DFT results

| formula | space group | system | method | remark | m_e* [mₑ] | observed |
|---|---|---|---|---|---|---|
| CaPbMgO4 | Imma, #74 | - | r²SCAN | - | 0.38 | - |
| RbUI4 | C2/m, #12 | - | r2SCAN+rVV10 | - | 1.40 | - |
| moganite (SiO2) | C2/c | - | r²SCAN | - | 0.51 | SiO2 (amorphous): electron mass 0.5 m_e (film, tunnelling effective mass, thermally grown thin oxide, Fowler-Nordheim tunnelling) |
| ScAuGe | F-43m, #216 | - | r²SCAN | - | 0.64 | - |
| ThU4O10 | C2 | - | r2SCAN+U | - | 18.00 | - |
| Ag2GaAlO4 | Pmma, #51 | - | PBEsol | - | 0.40 | - |
| Sc2In2GaN5 | R3m, #160 | at 20 GPa | PBEsol | - | 0.52 | - |
| Ge2HfCl7F | Cm | - | rev-vdW-DF2 | doubtful | 0.68 | - |
| GaAlB2N4 | Cm | - | WC | - | 0.72 | - |
| CaTi2O5 | Pbam, #55 | - | r²SCAN | - | 2.40 | - |
| CuMgF5 | P2_1/c, #14 | - | r²SCAN | - | 8.00 | - |
| Cs3KIn2Br6 | C2/m, #12 | - | r2SCAN+rVV10 | - | 0.85 | - |